Simulation summary

compound & symmetry & functional & total spin moment [μB per formula unit] \\
\hline
tungsten trioxide & P2₁/c & r2SCAN & 0.00 \\